First-principles data

r2SCAN+rVV10 run on NaCeSe2 (R-3m) finished: volume of the conventional unit cell (hexagonal axes) = 328.8 Å³, number of atoms in the cell = 12
r2SCAN+rVV10 run on FeCo4Pt (P6/mmm) finished: cell volume = 70.83 Å³, number of formula units Z = 1
PBE run on HfPtBi (F-43m) finished: unit cell volume (Z = 4) = 285.8 Å³
SevenNet-0+D3(BJ) (machine-learned potential) run on ZrSeS (Cm) finished: volume of the unit cell (Z = 8) = 558.1 Å³, volume per atom = 23.25 Å³
r²SCAN run on platinum (Pt) finished: unit cell volume (4 atoms) = 61.29 Å³
r²SCAN run on NaLi2Ga (Fm-3m) finished: cell volume V (16 atoms) = 304.8 Å³
LDA run on CaPbH4 (P-6m2) finished: conventional cell volume (6 atoms) = 65.31 Å³
PBE+D3(BJ) run on Pt3S2Se4 (P3m1) finished: volume of the unit cell (9 atoms) = 169.9 Å³
r²SCAN run on BaTl2As2 (R-3m) finished: cell volume (hexagonal axes, Z = 3) = 481.7 Å³, volume per atom = 32.11 Å³
r²SCAN run on Rb3Y2ScSe2S4 (P-3m1) finished: unit cell volume (Z = 1) = 329.9 Å³
PBEsol run on ScAu (Pm-3m) finished: unit cell volume (Z = 1) = 37.74 Å³, volume per atom = 18.87 Å³
PBE run on LiMnCoNi (F-43m) finished: unit-cell volume (Z = 4) = 176.2 Å³
r²SCAN run on Zr3Nb6C8 (P-31m) finished: volume of the conventional unit cell = 212.7 Å³, number of formula units Z = 1
r²SCAN run on Pt3Rh2CuAl6 (Cmmm) finished: unit cell volume = 330.5 Å³, number of formula units Z = 2
SOGGA run on zinc metagermanate (ZnGeO3) (Amm2) finished: cell volume V (10 atoms) = 142.2 Å³
PBEsol run on Ba2LaNbO6 (C2/m) finished: cell volume V = 316.4 Å³, number of formula units Z = 2
r²SCAN run on A15 Nb3Al (Pm-3n) finished: unit-cell volume (Z = 2) = 138.9 Å³, volume per atom = 17.36 Å³
r2SCAN+rVV10 run on vanadium disilicide (VSi2) (Cmcm) finished: unit cell volume (12 atoms) = 153.7 Å³, volume per atom = 12.81 Å³
r²SCAN run on Tc2O2F3 (C2/c) finished: unit cell volume = 324.0 Å³, number of formula units Z = 4
PBEsol run on HfZrSnS6 (P3m1) finished: unit cell volume = 188.0 Å³, number of atoms in the cell = 9
PBEsol run on MoSn4C5 (P3m1) finished: volume of the unit cell (10 atoms) = 152.5 Å³, volume per atom = 15.25 Å³
r²SCAN run on NaLiMn2F6 (Pc) finished: volume of the conventional unit cell = 240.4 Å³, number of formula units Z = 2
r²SCAN run on CaPt3P (P4mm) finished: cell volume = 87.36 Å³, number of formula units Z = 1
r2SCAN+D3(BJ) run on CaMgPd2O6 (Amm2) finished: unit-cell volume = 209.2 Å³, number of formula units Z = 2, volume per atom = 10.46 Å³